Q: What does r2SCAN meta-GGA give for Pd2AuGa (Fmmm)?
A: The R(450 nm) is 57 %, the R(550 nm) is 61 %, the R(633 nm) is 63 % and the R(650 nm) is 63 %.

Q: What does r2SCAN+U give for Ruddlesden-Popper Sr₂MnO₄ (evaluated at temperature T = 600 K)?
A: The lattice thermal conductivity is 5.1 W m-1 K-1, the isotopically pure lattice thermal conductivity is 5.1 W m-1 K-1, the κph with boundary scattering for 100 nm grains is 3.9 W m-1 K-1, the lattice component of thermal diffusivity is 1.7 mm²/s, the ρc_v is 3.05 MJ/(m³ K) and the specific-heat-weighted anharmonic phonon linewidth in percent of frequency is 4.2.

Task: estimate the r2SCAN meta-GGA result for Cs2HgFBr3 (Immm).
Answer: crystallographic density Dx 4.938 g/cm3, mean NN distance 2.879 angstrom, lattice parameter along the a axis 4.772 angstrom, unit-cell parameter b 5.654 angstrom, unit-cell edge length c 18.07 angstrom and mean bond length between the F site and its 2 nearest neighbours 2.386 angstrom

Q: What does r2SCAN+rVV10 give for SrNdAgSe₂S (No. 63)?
A: The minimum Ag–S interatomic distance is 2.57 angstrom, the minimum Ag–Se interatomic distance is 2.62 angstrom, the minimum Nd–S interatomic distance is 2.89 angstrom and the minimum Sr–S interatomic distance is 3.00 angstrom.

Q: What does r2SCAN meta-GGA give for W2ReC3 (P-62c)?
A: The B0 is 416 GPa.

Q: What does harmonic phonons (r2SCAN, with PBEsol+U's Born charges) give for Ca₃VO₆ (No. 36)?
A: The lowest zone-center optical phonon frequency from r2SCAN (imaginary modes shown as negative) is 103 1/cm, the r2SCAN wavenumber of the highest optical mode at Γ excluding the non-analytical term is 866 1/cm, the softest cell-doubling zone-boundary phonon in r2SCAN (imaginary frequencies given as negative) is 36 1/cm and the upper limit of the r2SCAN phonon spectrum is 884 1/cm.

Task: estimate the HSEsol result for AuCu₂SbS₄ (No. 121) (uniaxial strain ∥ [001]: +2%, transverse dimensions constant) (remark: doubtful).
Answer: calculated band gap 0.46 eV

Task: estimate the r2SCAN meta-GGA result for BaIr₂Ga₂B (No. 123).
Answer: single-crystal elastic constant C11 284 GPa, single-crystal elastic constant C12 71.8 GPa, single-crystal elastic constant C13 58.8 GPa, single-crystal elastic constant C33 77.7 GPa, single-crystal elastic constant C44 64.1 GPa and single-crystal elastic constant C66 7.9 GPa

Q: What does r2SCAN meta-GGA give for BaNbTeO₆ (No. 163)?
A: The barium 5p occupation number per atom is 5.9, the occupied Ba 5p band center relative to the Fermi level is -13.00 eV, the niobium 4d occupation number per atom is 2.6, the occupied Nb 4d band center relative to the Fermi level is -5.83 eV, the tellurium 5s occupation number per atom is 1.1 and the occupied Te 5s band center relative to the Fermi level is -9.79 eV.

Task: estimate the r2SCAN meta-GGA result for CaPd3Sb2 (C2/m).
Answer: absorption cross section per unit volume of a small sphere in water from 400 to 700 nm 23 μm²/μm³ and absorption cross section per unit volume of a small sphere in water from 700 to 1350 nm 6.2 μm²/μm³

Task: estimate the r2SCAN meta-GGA result for YTi₂Al₅ (No. 139).
Answer: formation energy -0.43 eV/atom

Q: What does r2SCAN meta-GGA give for TiCr₂Ir₃ (No. 141)?
A: The net magnetic moment μ is 0.00 Bohr magnetons per atom.